DFT results

Within r²SCAN+rVV10, tetragonal SiSb4 (I41/a, no. 88) is found to have a magnetization M of 0.00 μ_B/atom.